DFT results

At the DFT-PBEsol level, AlB2-type B2Hf (space group #191) shows a volume of the unit cell (3 atoms) of 29.19 Å³.
According to DFT-r2SCAN, Ag5HgInPd (space group #123) has a volume of the unit cell (8 atoms) of 142.7 Å³ and a volume per atom of 17.84 Å³.
At the rev-vdW-DF2 level, PtS6Sn2 (space group #164) shows a volume of the unit cell (Z = 1) of 192.6 Å³.
According to DFT-r2SCAN, K2NaCu3As2 (space group R-3m) has a volume of the unit cell (hexagonal axes, Z = 3) of 563.5 Å³.
According to DFT-PBE, C6HfTa5 (space group #164) has a volume of the unit cell (Z = 1) of 137.1 Å³.
According to DFT-PBEsol, BaGe2Sn3 (space group #191) has a volume of the unit cell (Z = 1) of 165.1 Å³ and a volume per atom of 27.52 Å³.
According to DFT-r2SCAN, CaGa2O4 (space group #4) has a volume of the unit cell (28 atoms) of 377.3 Å³ and a volume per atom of 13.48 Å³.
At the DFT-PBEsol level, Al3CuN2S2 (space group #115) shows a volume of the unit cell (Z = 1) of 110.6 Å³ and a volume per atom of 13.83 Å³.
At the PET-MAD-S 1.6 (machine-learned potential) level, Zn5S4Se (space group Imm2) shows a volume of the unit cell of 403.7 Å³ and a number of atoms in the cell of 20.
At the DFT-r2SCAN level, CsAg3O2 (space group P-3m1) shows a volume of the unit cell of 151.9 Å³ and a number of formula units Z of 1.
At the DFT-PBEsol level, Bi4InRb2Ti3 (space group #166) shows a volume of the unit cell (hexagonal axes, 30 atoms) of 900.0 Å³.
According to DFT-r2SCAN, B1 NY has a volume of the unit cell (Z = 4) of 117.4 Å³ and a volume per atom of 14.67 Å³.
According to MACE-MPA-0 (machine-learned potential), CoNi10Rh (space group #139) has a volume of the unit cell (24 atoms) of 270.3 Å³.
At the GFN1-xTB (tight binding) level, AlAs5BGa3 (space group #160) shows a volume of the unit cell (hexagonal axes) of 639.2 Å³ and a number of atoms in the cell of 30.
According to DFT-PBEsol, AlB3N4 (space group #215) has a volume of the unit cell (Z = 1) of 55.76 Å³.
According to DFT-PBEsol, Cd2In3MgSc6 (space group #12) has a volume of the unit cell of 516.4 Å³ and a number of formula units Z of 2.